* KClF2 (No. 166), (11-20) surface plane, 13.0 Å slab: SCAN+rVV10 E_vac − E_CBM 2.89 eV
* Pb2Ti4O9F2 (C2/m), (010) surface, ending in Pb2Ti4O9F2 over Pb2Ti4O9F2, from the bulk band edges: r2SCAN E_vac − E_CBM 3.52 eV
* MoW11O36 (No. 47), (001) surface plane, terminated by a half-occupied layer of O, with O, W2O2, O, 2 O, WO, 2 O, O, W2O2, O, 2 O, WO, 2 O, O, W2O2, O, 2 O and WO beneath, from the bulk band edges: r2SCAN E_vac − E_CBM 6.85 eV
* PdLaSbO6 (No. 163), (0001) surface plane, terminated by a half-occupied layer of La, with 3 O beneath, from the bulk band edges: HSE06 E_vac − E_CBM 1.83 eV
* AuKBr3 (No. 12), (100) surface plane, 5.4 Å slab: PBEsol E_vac − E_CBM 4.72 eV
* Pb3(PO4)2 (lead(II) phosphate) (No. 15), (100) surface plane, terminated by a half-occupied layer of Pb, with O beneath, from the bulk band edges: r2SCAN E_vac − E_CBM 1.78 eV
* Al6AsSb5 (C2), (100) surface, 6.4 Å film: HSE06 E_vac − E_CBM 4.81 eV
* C3H9F6N3O2V2 (No. 17), (010) surface plane, terminated by 2 H, with HC2 (out of H4C2), a half-occupied layer of H, a half-occupied layer of N, a half-occupied layer of H, 2 N, 3 H (out of H4C2), 2 F, C and 2 F beneath, from the bulk band edges: r²SCAN+U+rVV10 E_vac − E_CBM 1.35 eV
* InZn2PN4 (No. 31), (120) surface plane, Zn-terminated, with N, In (out of InN), N (out of InN) and ZnPN2 beneath, from the bulk band edges: r2SCAN E_vac − E_CBM 3.25 eV
* LiAsO3 (lithium metaarsenate) (No. 15), (010) surface plane, Li-terminated, with a half-occupied layer of O and Li beneath, from the bulk band edges: r2SCAN E_vac − E_CBM 3.72 eV
* In2BaP2 (No. 194), (0001) surface plane, In-terminated, with P beneath, from the bulk band edges: HSE06 E_vac − E_CBM 3.71 eV
* Sn2Se3 (tin sesquiselenide) (No. 167), (10-11) surface plane, 5.8 Å slab: PBEsol E_vac − E_CBM 4.72 eV
* pavonite (Bi3AgS5), (001) surface plane, terminated by a half-occupied layer of Ag, with S beneath, from the bulk band edges: HSE06 E_vac − E_CBM 4.12 eV
* TaCoBaO5 (No. 15), (010) surface plane, 9.5 Å slab: r2SCAN E_vac − E_CBM 4.42 eV
* wurtz-stannite ZnAg2SiS4, (010) surface plane, 13.8 Å slab: PBEsol E_vac − E_CBM 3.71 eV
* RbMgCO3F (No. 189), (10-10) surface plane, O-terminated, with Rb beneath, from the bulk band edges: HSE06 E_vac − E_CBM 0.65 eV
* CoMgSrF6 (No. 163), (10-11) surface plane, terminated by F (out of SrF2), with Co and F beneath, from the bulk band edges: r²SCAN+U E_vac − E_CBM 2.60 eV
* ordered Ga0.75Al0.25Sb (No. 215), (210) surface plane, terminated by Al (out of GaAl), with a half-occupied layer of Sb, a half-occupied layer of Ga and 2 Sb beneath, from the bulk band edges: r²SCAN+rVV10 E_vac − E_CBM 3.86 eV
* In3Ga2As2Sb3 (R3m), (11-20) surface, 4.4 Å film: HISS E_vac − E_CBM 3.55 eV
* SnCrGaO6 (No. 102), (101) surface plane, O-terminated, with Cr beneath, from the bulk band edges: HSE06 E_vac − E_CBM 6.75 eV
* C4H14CdCl4N2 (No. 14), (011) surface plane, HCl-terminated, with H beneath, from the bulk band edges: r²SCAN+rVV10 E_vac − E_CBM 2.51 eV
* Ga4Ba3O9 (No. 2), (100) surface plane, O-terminated, with Ba, Ba, O and O beneath, from the bulk band edges: r2SCAN E_vac − E_CBM 1.42 eV
* WCrLa3O6S3 (No. 176), (10-10) surface plane, terminated by a half-occupied layer of Cr, with S beneath, from the bulk band edges: r2SCAN E_vac − E_CBM 3.30 eV
* MnCs4As2S8 (No. 2), (001) surface plane, Cs-terminated, with 2 S beneath, from the bulk band edges: r²SCAN+rVV10 E_vac − E_CBM 1.57 eV